Computed values

Formula, Space group, Method, Result
LiErPtSn, P63mc, DFT (PBE), unit cell volume 154.9 Å³; number of formula units Z 2
intermetallic Mo₂Cu, #139, r2SCAN meta-GGA, unit cell volume 87.15 Å³; number of formula units Z 2
KGdCu₂P₂ (potassium gadolinium copper phosphide), #164, r2SCAN meta-GGA, unit cell volume (6 atoms) 121.5 Å³; volume per atom 20.25 Å³
B2 RuAl, Pm-3m, DFT (PBEsol), unit cell volume (2 atoms) 26.47 Å³
body-centered cubic tungsten, -, PET-OMat-S (machine-learned potential), unit cell volume 32.34 Å³; number of atoms in the cell 2
chalcopyrite copper aluminum disulfide, -, DFT (PBEsol), unit cell volume (16 atoms) 289.1 Å³
intermetallic MgPdZn₂, #225, DFT (PBEsol), unit cell volume (16 atoms) 235.5 Å³
intermetallic CuPt, #187, PET-OMat-S (machine-learned potential), unit cell volume (2 atoms) 27.91 Å³
NaBiO₂ (sodium bismuth oxide), #15, r2SCAN meta-GGA, unit cell volume (16 atoms) 248.2 Å³
MgS₂ (magnesium sulfide), #205, DFT (PBEsol), unit cell volume 223.4 Å³; number of formula units Z 4; volume per atom 18.61 Å³
MgNb₂O₄ (magnesium niobium oxide), #57, r2SCAN meta-GGA, unit cell volume (Z = 4) 312.2 Å³; volume per atom 11.15 Å³
Rb₄BP₂, #166, r2SCAN+rVV10, unit cell volume (hexagonal axes) 741.9 Å³; number of atoms in the cell 21
In₄AlAs₃Sb₂, #8, r2SCAN meta-GGA, unit cell volume 595.1 Å³; number of atoms in the cell 20
MgCdZn₂Se₄ (magnesium cadmium zinc selenide), #8, DFT (PBEsol), unit cell volume (16 atoms) 394.3 Å³
Ga₃AlSe₄ (gallium aluminum selenide), #156, r2SCAN+rVV10, unit cell volume 196.8 Å³; number of formula units Z 1
Mg₆In₂N (magnesium indium nitride), #225, DFT (PBEsol), unit cell volume (36 atoms) 686.4 Å³; volume per atom 19.07 Å³
intermetallic SrPd₂In, #194, r2SCAN meta-GGA, unit cell volume (Z = 2) 190.8 Å³; volume per atom 23.86 Å³
Hf₂Zr₂WC₅ (hafnium zirconium tungsten carbide), #194, DFT (PBEsol), unit cell volume (Z = 2) 238.0 Å³
TlSbO₂, #15, r2SCAN meta-GGA, unit cell volume (16 atoms) 341.0 Å³
Ba₃SrAg₄Te₆ (barium strontium silver telluride), #8, PET-OMAD-S (machine-learned potential), unit cell volume 880.4 Å³; number of formula units Z 2
CsNaI₂ (cesium sodium iodide), #129, HSE06 hybrid DFT, unit cell volume 393.8 Å³; number of formula units Z 2
In₄GaSb₅ (indium gallium antimonide), #44, DFT (PBEsol), unit cell volume 667.3 Å³; number of formula units Z 2
rock-salt ZrN, Fm-3m, SCAN, unit cell volume (Z = 4) 96.29 Å³
tetragonal Ba₂YCu₃O₆, -, r2SCAN+U, unit cell volume (Z = 1) 176.3 Å³